Calculated properties

Crystal  Symmetry  Functional  Result
trigonal PuGa<sub>3</sub>  -  DFT (r2SCAN)  maximum sphere-projected spin moment 4.95 μB
TlCaMnBr5  C2/c  r2SCAN+U+rVV10  maximum sphere-projected spin moment 4.43 μB
Mn<sub>2</sub>InC  P6<sub>3</sub>/mmc  DFT (r2SCAN)  maximum sphere-projected spin moment 2.45 μB; mean spin splitting ⟨ΔE<sub>s</sub>⟩ of the filled bands (topmost 1 eV) 0.018 eV; mean spin splitting ⟨ΔE<sub>s</sub>⟩ of the empty bands (lowest 1 eV) 0.026 eV; maximal spin polarization P of the charge current 0.0 %; energy difference E<sub>non</sub>-AM − E<sub>AM</sub> between the most stable non-altermagnetic and altermagnetic orders 14 meV per magnetic atom
CsFeScTe<sub>3</sub>  P2<sub>1</sub>/m  r2SCAN+rVV10  maximum sphere-projected spin moment 3.35 μB
U<sub>3</sub>NbSb<sub>5</sub>  P6<sub>3</sub>/mcm  r2SCAN+rVV10  maximum sphere-projected spin moment 2.54 μB; energy difference E<sub>non</sub>-AM − E<sub>AM</sub> between the most stable non-altermagnetic and altermagnetic orders -22 meV per magnetic atom
Sr<sub>4</sub>CuRu<sub>3</sub>O<sub>12</sub>  I4/mmm  r2SCAN+U  maximum sphere-projected spin moment 1.35 μB
MgNiI<sub>4</sub>  P2/m  r2SCAN+U+rVV10  maximum sphere-projected spin moment 1.55 μB
ScTi<sub>2</sub>Cu<sub>6</sub>  R-3m  DFT (r2SCAN)  maximum sphere-projected spin moment 0.46 μB